compound  symmetry  case  method  work function Φ [eV]
CN  -  (010)-oriented slab, approximately 11 Å thick, with Si on the outermost C sites  N12  4.97
Sc₃Pt₂Au (100)  P4/mmm  top layer a half-occupied layer of Pt₂Au, then 3 Sc  r2SCAN  4.34